formula; space group; theory; result
Li2Hg(HF2)F4; C2/m; r2SCAN; "hole effective mass m_h* at 21° to the [101] axis 2.9 m_0; effective hole mass parallel to b 4.6 m_0"
PtO2N2; #166; r²SCAN+rVV10; m_h (∥ ab) 2.8 m_0
AgTeAt; #12; r²SCAN+rVV10; "effective hole mass parallel to b 0.72 m_0; hole effective mass at 19° from the a* axis 0.81 m_0; effective hole mass along a direction tilted 19° from the c axis 2.3 m_0"
CaTlKCl6; #163; r²SCAN+rVV10; "m_h (∥ ab) 19 m_0; hole effective mass along [001] 8.6 m_0"